## Cd<sub>3</sub>IBr<sub>5</sub> (Pmn2<sub>1</sub>, #31)
HSE06 with spin-orbit coupling results
Rashba parameter at the conduction band minimum (HSE06): 0.13 eV Å
uniaxial spin fraction at the CB edge (HSE06): 73 %
HSE06 overall share of conduction-band-edge spins along a single axis: 72 %
valence-band-edge valley splitting calculated with HSE06: 0.000 meV
E<sub>g</sub>^dir − E<sub>g</sub> (HSE06+SOC): 0.01 eV

## Ag<sub>2</sub>HgGa<sub>2</sub>Te<sub>5</sub> (Cm, #8)
HSE06 with spin-orbit coupling results
Rashba parameter at the conduction band minimum (HSE06): 0.75 eV Å
uniaxial spin fraction at the CB edge (HSE06): 87 %
HSE06 overall share of conduction-band-edge spins along a single axis: 87 %
valence-band-edge valley splitting calculated with HSE06: 0.000 meV
E<sub>g</sub>^dir − E<sub>g</sub> (HSE06+SOC): 0.00 eV